compound	functional	net magnetization [μB/atom]
NaCl-type ZrAs	r2SCAN	0.00